Task: estimate the DFT-PBE result for strontium zirconium tin oxide (Sr2ZrSnO6) (P4/mmm).
Answer: unit-cell volume 144.1 Å³ and number of formula units Z 1

Task: estimate the DFT-r2SCAN result for LaNi4Rh (Cmmm).
Answer: unit-cell volume 176.2 Å³ and number of atoms in the cell 12

Q: What does DFT-PBEsol give for strontium calcium iron oxide (Sr2CaFeO4) (Pmmm)?
A: The unit-cell volume (Z = 1) is 118.6 Å³.

Task: estimate the PET-OMat-S (machine-learned potential) result for Mg3Hf2ZrNi6 intermetallic (Immm).
Answer: unit-cell volume 359.6 Å³ and number of atoms in the cell 24

Q: What does r2SCAN+rVV10 give for zirconium nickel antimonide (Zr3Ni3Sb4) (I-43d)?
A: The unit-cell volume is 744.0 Å³ and the number of formula units Z is 4.

Q: What does DFT-PBE give for AgPdF6 (P-1)?
A: The unit-cell volume is 117.1 Å³ and the number of atoms in the cell is 8.

Q: What does DFT-PBEsol give for Sc10Sb3P5Te2 (Amm2)?
A: The unit-cell volume is 855.8 Å³, the number of formula units Z is 2 and the volume per atom is 21.40 Å³.

Task: estimate the DFT (LDA) result for GaB2P3 (P3m1).
Answer: unit-cell volume (Z = 1) 83.09 Å³ and volume per atom 13.85 Å³

Q: What does EAM (force field) give for PdAg7 (Pmm2)?
A: The unit-cell volume (Z = 1) is 134.8 Å³.

Q: What does r2SCAN+rVV10 give for ScSbSe3 (R3m)?
A: The unit-cell volume (hexagonal axes, 15 atoms) is 382.3 Å³ and the volume per atom is 25.49 Å³.

Q: What does r2SCAN+U+rVV10 give for thallium holmium cobalt chloride (TlHoCoCl6) (P312)?
A: The unit-cell volume is 259.6 Å³ and the number of formula units Z is 1.

Q: What does rev-vdW-DF2 give for Sn5Se6Te4 (P3m1)?
A: The unit-cell volume is 424.6 Å³, the number of formula units Z is 1 and the volume per atom is 28.31 Å³.